Simulation summary

Calculations on Hf3Ti in P6_3/mmc, hexagonal with DFT (r2SCAN) yield an E above hull of 32 meV per atom, an E_coh per atom of 5.92 eV atom⁻¹, a total DOS at the Fermi energy of 0.70 per eV per atom, a band value of the electronic specific heat coefficient of 6.64 mJ/(mol K²), a crystal density of 11.47 g/cm^3 and a ΔEf with SOC of 0.024 eV atom⁻¹. Calculations on K3LiSi4 in Pnma, orthorhombic with DFT (r2SCAN) yield a phonon entropy at 50 K of 37.6 J/(mol K), a phonon entropy at 100 K of 103.2 J/(mol K), a phonon entropy at 200 K of 202.4 J/(mol K), a phonon entropy at 298 K of 271.2 J/(mol K), a phonon entropy at 600 K of 404.0 J/(mol K) and a phonon entropy at 1000 K of 504.0 J/(mol K). Calculations on Ga9HfSc2 in P4/mmm, tetragonal with DFT (r2SCAN) yield an E above hull of 9 meV per atom, an E_coh per atom of 3.80 eV atom⁻¹, a total DOS at the Fermi energy of 0.36 per eV per atom, a band value of the electronic specific heat coefficient of 10.1 mJ/(mol K²), a crystal density of 7.35 g/cm^3 and a ΔEf with SOC of -0.470 eV atom⁻¹. Calculations on Sc12Ni6P in Im-3 with DFT (r2SCAN) yield an E above hull of 70 meV per atom, an E_coh per atom of 4.62 eV atom⁻¹, a total DOS at the Fermi energy of 0.87 per eV per atom, a band value of the electronic specific heat coefficient of 39.1 mJ/(mol K²) and a crystal density of 4.33 g/cm^3. Calculations on CoGaNiSc in F-43m, cubic with DFT (r2SCAN) yield an E above hull of 22 meV per atom, an E_coh per atom of 4.55 eV atom⁻¹, a total DOS at the Fermi energy of 0.35 per eV per atom, a band value of the electronic specific heat coefficient of 3.24 mJ/(mol K²) and a crystal density of 7.14 g/cm^3. Calculations on Ba7Nb6O21 in R-3m, rhombohedral with DFT (r2SCAN) yield an E above hull of 0.0 meV per atom, an E_coh per atom of 6.49 eV atom⁻¹, a total DOS at the Fermi energy of 0.12 per eV per atom, a band value of the electronic specific heat coefficient of 9.9 mJ/(mol K²) and a crystal density of 6.37 g/cm^3. Calculations on Ba6Sr3Zn in P2_1/m, monoclinic with DFT (r2SCAN) yield an E above hull of 65 meV per atom, an E_coh per atom of 1.90 eV atom⁻¹, a total DOS at the Fermi energy of 0.79 per eV per atom, a band value of the electronic specific heat coefficient of 18.7 mJ/(mol K²) and a crystal density of 3.34 g/cm^3. Calculations on Ni2Pd4Pt3 in C2/m, monoclinic with DFT (r2SCAN) yield an E above hull of 33 meV per atom, an E_coh per atom of 4.80 eV atom⁻¹, a total DOS at the Fermi energy of 0.89 per eV per atom, a band value of the electronic specific heat coefficient of 18.81 mJ/(mol K²), a crystal density of 14.55 g/cm^3 and a ΔEf with SOC of -0.049 eV atom⁻¹.